Simulation summary

Formula & Space group & Method & Result \\
\hline
Mg2TiSiO6 & Cm & WC & cell volume V 198.6 Å³; number of formula units Z 2; volume per atom 9.928 Å³ \\
Al4 B14 Cr14 Ni3 & Cmmm & r2SCAN & unit-cell volume (70 atoms) 630.0 Å³ \\